Computed values

Crystal; Space group; Case; Method; Result
GeMn2SiSr; Cmcm; -; PBEsol+SOC; "density of states within about 0.4 eV of the Fermi level 0.833 states/eV per atom; largest orbital moment on one atom, in size 0.019 μB"
CuGeTa; Pnma; -; PBEsol; density of states within about 0.4 eV of the Fermi level 0.244 states/eV per atom
Sn5Se6; C2/m; In substituting for Sn (site 3 of 3), 20% In; LAK; density of states within about 0.4 eV of the Fermi level 0.309 states/eV per atom
Bi2SbZr3; Cmcm; -; r²SCAN+SOC; density of states within about 0.4 eV of the Fermi level 0.556 states/eV per atom
AgTi; Pmma; -; PBEsol+SOC; "density of states within about 0.4 eV of the Fermi level 1.056 states/eV per atom; largest orbital moment on one atom, in size 0.009 μB"
Ta3Si; I-4; -; HSE06; density of states within about 0.4 eV of the Fermi level 0.458 states/eV per atom
ordered Ba0.5Sr0.25Ca0.25; F-43m; Zr_Ca center, on 1 of 8 sublattice sites; PBEsol; density of states within about 0.4 eV of the Fermi level 1.474 states/eV per atom
Co2Ga3Sr; Cmcm; V_Sr^0 center, 24 atoms/cell; HSE06; density of states within about 0.4 eV of the Fermi level 0.435 states/eV per atom